Simulation summary

- Ag2NiAl3 (P3m1): MACE-MPA-0 (machine-learned potential) volume 15.6 Å³/atom
- Bi4As2O3 (P-3m1): r2SCAN+D3(BJ) volume 20.4 Å³/atom
- Rb3La2AcTe6 (C2/m): r2SCAN+rVV10 volume 41.3 Å³/atom
- Cs2SrMg2S4 (C2/m): MACE-MPA-0+D3(BJ) (machine-learned potential) volume 29.2 Å³/atom